crystal; theory; remark; bulk static dielectric constant of the film material along the film normal; bulk-crystal electronic permittivity of the film material in the film's out-of-plane direction
hexagonal BN (0001)/cubic Fe (110) junction; r2SCAN+rVV10; this method missed its lab check; 3.34; 2.77